Calculated properties

compound	symmetry	theory	density of states within about 0.2 eV of the Fermi level [states/eV per atom]
VAlB	Cmcm	r2SCAN+SOC	0.570